Computed values

## Sn3TeSe8 [R-3m], at 600 K
r2SCAN+rVV10 results
frequency below which heat is carried in 100 nm grains (50%): 41 cm-1
frequency below which heat is carried in 100 nm grains (90%): 101 cm-1

## Cs2Rb2ZnAs2 [R-3m], at 300 K
r2SCAN+rVV10 results
frequency below which heat is carried in 100 nm grains (50%): 28 cm-1
frequency below which heat is carried in 100 nm grains (90%): 64 cm-1

## AuScS2 [R-3m], at 300 K
r2SCAN results
frequency below which heat is carried in 100 nm grains (50%): 71 cm-1
frequency below which heat is carried in 100 nm grains (90%): 204 cm-1

## Ba3Mg2Cu2P4 [P-3m1], at 600 K
r2SCAN results
frequency below which heat is carried in 100 nm grains (50%): 73 cm-1
frequency below which heat is carried in 100 nm grains (90%): 211 cm-1

## Ga2GeO5 [Cmcm], at 300 K
r2SCAN results
frequency below which heat is carried in 100 nm grains (50%): 109 cm-1
frequency below which heat is carried in 100 nm grains (90%): 377 cm-1

## GeSi2As3 [C2/m], at 300 K
r2SCAN+rVV10 results
frequency below which heat is carried in 100 nm grains (50%): 80 cm-1
frequency below which heat is carried in 100 nm grains (90%): 134 cm-1

## La3BiO3 [C2/m], at 300 K
r2SCAN results
frequency below which heat is carried in 100 nm grains (50%): 50 cm-1
frequency below which heat is carried in 100 nm grains (90%): 150 cm-1

## ScOCl [Pmmn], at 600 K
r2SCAN+rVV10 results
frequency below which heat is carried in 100 nm grains (50%): 145 cm-1
frequency below which heat is carried in 100 nm grains (90%): 450 cm-1

## Sr2Al6O11 [Pnnm], at 600 K
r2SCAN results
frequency below which heat is carried in 100 nm grains (50%): 141 cm-1
frequency below which heat is carried in 100 nm grains (90%): 550 cm-1

## Sr2Fe2OSe2F2 [I4/mmm], at 300 K
r2SCAN results
frequency below which heat is carried in 100 nm grains (50%): 82 cm-1
frequency below which heat is carried in 100 nm grains (90%): 231 cm-1

## Gd4B4O11F2 [C2/c], at 600 K
r2SCAN results
frequency below which heat is carried in 100 nm grains (50%): 63 cm-1
frequency below which heat is carried in 100 nm grains (90%): 569 cm-1

## Rb2TeSe4 [C2/m], at 300 K
r2SCAN+rVV10 results
frequency below which heat is carried in 100 nm grains (50%): 38 cm-1
frequency below which heat is carried in 100 nm grains (90%): 102 cm-1

## Ge3SeS2 [P21/m], at 600 K
r2SCAN+rVV10 results
frequency below which heat is carried in 100 nm grains (50%): 65 cm-1
frequency below which heat is carried in 100 nm grains (90%): 109 cm-1

## P2Te2O9 [Cc], at 300 K
r2SCAN results
frequency below which heat is carried in 100 nm grains (50%): 53 cm-1
frequency below which heat is carried in 100 nm grains (90%): 182 cm-1

## TlCr3S5 [C2/m], at 300 K
r2SCAN results
frequency below which heat is carried in 100 nm grains (50%): 129 cm-1
frequency below which heat is carried in 100 nm grains (90%): 209 cm-1

## CsCuO2 [Cmcm], at 300 K
r2SCAN results
frequency below which heat is carried in 100 nm grains (50%): 199 cm-1
frequency below which heat is carried in 100 nm grains (90%): 335 cm-1

## La2MnAgAs2O2 [P-4m2], at 300 K
r2SCAN results
frequency below which heat is carried in 100 nm grains (50%): 80 cm-1
frequency below which heat is carried in 100 nm grains (90%): 358 cm-1

## CrAsSe3 [Pnma], at 300 K
r2SCAN+rVV10 results
frequency below which heat is carried in 100 nm grains (50%): 67 cm-1
frequency below which heat is carried in 100 nm grains (90%): 127 cm-1

## Ce2AuP2O [P-1], at 300 K
r2SCAN results
frequency below which heat is carried in 100 nm grains (50%): 48 cm-1
frequency below which heat is carried in 100 nm grains (90%): 130 cm-1

## BaGd2S4 [Pnma], at 300 K
r2SCAN+rVV10 results
frequency below which heat is carried in 100 nm grains (50%): 57 cm-1
frequency below which heat is carried in 100 nm grains (90%): 109 cm-1

## Ta3SBr7 [Cm], at 600 K
r2SCAN+rVV10 results
frequency below which heat is carried in 100 nm grains (50%): 40 cm-1
frequency below which heat is carried in 100 nm grains (90%): 92 cm-1

## ZnS [P3m1], at 600 K
r2SCAN results
frequency below which heat is carried in 100 nm grains (50%): 69 cm-1
frequency below which heat is carried in 100 nm grains (90%): 136 cm-1

## MgTe [Pmmn], at 300 K
r2SCAN+rVV10 results
frequency below which heat is carried in 100 nm grains (50%): 46 cm-1
frequency below which heat is carried in 100 nm grains (90%): 100 cm-1

## SmOCl [P4/nmm], at 300 K
r2SCAN results
frequency below which heat is carried in 100 nm grains (50%): 101 cm-1
frequency below which heat is carried in 100 nm grains (90%): 421 cm-1

## RbGdSe2 [R-3m], at 300 K
r2SCAN+rVV10 results
frequency below which heat is carried in 100 nm grains (50%): 59 cm-1
frequency below which heat is carried in 100 nm grains (90%): 130 cm-1

## TaVO4 [P21/c], at 300 K
r2SCAN+U results
frequency below which heat is carried in 100 nm grains (50%): 102 cm-1
frequency below which heat is carried in 100 nm grains (90%): 261 cm-1

## beta-NiC2O4, at 600 K
r2SCAN+U results
frequency below which heat is carried in 100 nm grains (50%): 98 cm-1
frequency below which heat is carried in 100 nm grains (90%): 231 cm-1

## Sr3LaRhO6 [R-3c], at 600 K
r2SCAN results
frequency below which heat is carried in 100 nm grains (50%): 70 cm-1
frequency below which heat is carried in 100 nm grains (90%): 228 cm-1

## Ba2FeTaO6 [Fm-3m], at 600 K
r2SCAN+U results
frequency below which heat is carried in 100 nm grains (50%): 107 cm-1
frequency below which heat is carried in 100 nm grains (90%): 337 cm-1

## BaIn2P2 [P21/m], at 600 K
r2SCAN+rVV10 results
frequency below which heat is carried in 100 nm grains (50%): 51 cm-1
frequency below which heat is carried in 100 nm grains (90%): 105 cm-1

## FeGa [R-3m], at 300 K
r2SCAN results
frequency below which heat is carried in 100 nm grains (50%): 56 cm-1
frequency below which heat is carried in 100 nm grains (90%): 163 cm-1

## AgCrZrS4 [Imma], at 600 K
r2SCAN results
frequency below which heat is carried in 100 nm grains (50%): 45 cm-1
frequency below which heat is carried in 100 nm grains (90%): 183 cm-1